Calculated properties

Formula; Symmetry; Method; Other spins edge below the valence band top [eV]; Other spins edge above the conduction band bottom [eV]
CeDyS3; Pnma, orthorhombic; DFT-r2SCAN; 1.06; 0.08
LuCrOS2; C2/m, monoclinic; DFT-r2SCAN; 0.04; 0.06
K3UCl6; P21/c; r²SCAN+U; 3.38; 0.09
C14H14CuN4O6; P-1; r²SCAN+rVV10; 0.41; 0.08